Lu₂Si₂O₇ [Fd-3m, No. 227]
functional: DFT-LDA
unit cell volume (Z = 8): 843.3 Å³

chalcopyrite CuGaS₂
functional: GGA-PBEsol
unit cell volume (Z = 4): 292.4 Å³